DFT results

At the DFT (LDA) level, a (11-20)-oriented GaAl3As3Sb surface (P3m1) (film 8.2 angstroms in thickness) shows a CBM depth below vacuum of 4.0 eV.

According to r2SCAN+U, the (001) face of hulsite (Fe3O2(BO3)) (outermost layer O, subsurface 2 Fe, from the bulk band edges) has a CBM depth below vacuum of 3.8 eV.

At the DFT-HSE06 level, the (10-1) surface of AlPO4·2H2O (P21/c) (ending in H (out of OH) over O (out of AlPO3H), H, O (out of OH), H (out of OH), O, AlPO2H (out of AlPO3H), OH, O (out of OH) and AlPO3H, from the bulk band edges) shows a CBM depth below vacuum of 0.8 eV.

According to DFT-PBEsol, the (100) face of mercury zinc selenide (Hg3ZnSe4) (I-42m) (film 9.0 angstroms in thickness) has a CBM depth below vacuum of 5.1 eV.

According to DFT-r2SCAN, a (110)-oriented B2CS surface (I-42d) (outermost layer B, subsurface CS, from the bulk band edges) has a CBM depth below vacuum of 3.7 eV.

According to DFT-HSE06, a (010)-oriented La(CN2)F surface (Cmcm) (outermost layer F, subsurface La, 2 N and 2 C, from the bulk band edges) has a CBM depth below vacuum of 2.8 eV.

According to DFT-HSE06, the (110) face of gadolinium zirconium oxide (Gd2ZrO5) (Cmcm) (outermost layer 2 O, subsurface O, from the bulk band edges) has a CBM depth below vacuum of 1.1 eV.

At the DFT-r2SCAN level, the (110) face of beryllium arsenide (BeAs2) (C2/c) (outermost layer 2 As, subsurface BeAs, from the bulk band edges) shows a CBM depth below vacuum of 4.7 eV.

According to DFT-HSE06, the (0001) face of cesium gold selenide (CsAu3Se2) (P-3m1) (outermost layer a half layer of Cs, subsurface Se, from the bulk band edges) has a CBM depth below vacuum of 1.9 eV.

At the DFT-r2SCAN level, the (001) face of zirconium fluoride (ZrF4) (P2_1/c) (outermost layer F, subsurface F and Zr, from the bulk band edges) shows a CBM depth below vacuum of 5.3 eV.

According to DFT-r2SCAN, the (100) face of rubidium lithium bromide (RbLiBr2) (Immm) (film 8.5 angstroms in thickness) has a CBM depth below vacuum of 1.6 eV.

According to DFT-HSE06, a (110)-oriented beta-NaFeO2-type CdGeN2 surface (outermost layer CdN, subsurface Cd, from the bulk band edges) has a CBM depth below vacuum of 3.6 eV.

According to DFT-HSE06, a (110)-oriented pyrite-type ZnS2 surface (outermost layer ZnS2 (out of Zn2S2), subsurface S, from the bulk band edges) has a CBM depth below vacuum of 3.2 eV.

According to DFT-r2SCAN, the (100) surface of BaSr(O2)2 (C2/m) (ending in 2 O over BaSr, from the bulk band edges) has a CBM depth below vacuum of 1.3 eV.

According to DFT-r2SCAN, a (001)-oriented Cu2Ga2TeS3 surface (C2) (outermost layer S, subsurface Ga, from the bulk band edges) has a CBM depth below vacuum of 4.5 eV.

According to DFT-HSE06, the (010) surface of BeZn3SeTe3 (Cm) (4.1 Å film) has a CBM depth below vacuum of 2.5 eV.

According to DFT-HSE06, the (100) surface of SrS3 (Aea2) (ending in S over SrS, from the bulk band edges) has a CBM depth below vacuum of 2.9 eV.

According to DFT-r2SCAN, the (111) surface of Ba2LuSbO6 (Fm-3m) (ending in half a plane of Lu over BaO3, from the bulk band edges) has a CBM depth below vacuum of -1.0 eV.

At the DFT-HSE06 level, the (101) surface of Sr3SiO5 (P4/ncc) (ending in half a plane of O over O, from the bulk band edges) shows a CBM depth below vacuum of 0.2 eV.

At the HSE06+D3(BJ) level, a sheet of ZnSnO3 (two layers, turned 180°, O over a deeper O) (remark: doubtful) shows a CBM depth below vacuum of 6.0 eV.

At the DFT-HSE06 level, a (11-23)-oriented SmFe3(BO3)4 surface (R32) (outermost layer a half layer of O, subsurface a half layer of Fe, B, 2 O, a half layer of O, O, a half layer of B, Fe, 2 O, 2 O, B (out of BO) and 2 Fe, from the bulk band edges) (remark: 4f levels left out) shows a CBM depth below vacuum of 4.2 eV.

According to DFT-r2SCAN, the (120) surface of Nb9VO25 (I-4) (ending in O over O, O and O, from the bulk band edges) has a CBM depth below vacuum of 5.4 eV.

According to DFT-PBEsol, a (110)-oriented Gd2Ge2O7 surface (C2/m) (film 5.5 angstroms in thickness) has a CBM depth below vacuum of 3.6 eV.

According to DFT-HSE06, the (111) face of lead telluride (PbTe2) (Pa-3) (outermost layer a half layer of Pb, subsurface Te, from the bulk band edges) has a CBM depth below vacuum of 3.0 eV.

According to r2SCAN+rVV10, the (110) face of hafnium selenide (HfSe3) (Cmcm) (outermost layer Se, subsurface Hf, from the bulk band edges) has a CBM depth below vacuum of 4.8 eV.

At the DFT-r2SCAN level, the (10-11) face of yttrium aluminum oxide (Y3AlO6) (R-3) (outermost layer a half layer of Y, subsurface O, from the bulk band edges) shows a CBM depth below vacuum of -0.1 eV.

At the r2SCAN+rVV10 level, a (001)-oriented Cu(NH3)2Br surface (C2/c) (outermost layer H, subsurface a half layer of Cu and NH, from the bulk band edges) shows a CBM depth below vacuum of 1.4 eV.

According to DFT-HSE06, the (001) surface of Ga2Si2O7 (P21/c) (ending in half a plane of O over GaO, from the bulk band edges) has a CBM depth below vacuum of 4.3 eV.

According to DFT-r2SCAN, a (100)-oriented SrTi(PO4)2 surface (C2/c) (outermost layer a half layer of Sr, subsurface O, from the bulk band edges) has a CBM depth below vacuum of 1.6 eV.

At the DFT-r2SCAN level, the (100) face of rubidium silver iodide (RbAgI2) (I-4m2) (film 4.5 angstroms in thickness) shows a CBM depth below vacuum of 2.6 eV.

According to DFT-HSE06, a (001)-oriented double perovskite NaPr2IrO6 surface (outermost layer 0.5 O (out of 2 O), subsurface PrO, PrO, 2 O, NaIr, 2 O, PrO, PrO, 2 O and NaIr, from the bulk band edges) (remark: 4f levels left out) has a CBM depth below vacuum of 4.0 eV.

At the DFT-HSE06 level, the (001) face of silver zinc aluminum sulfide (AgZn2AlS4) (I-42m) (outermost layer a half layer of Zn, subsurface 2 S, from the bulk band edges) shows a CBM depth below vacuum of 3.3 eV.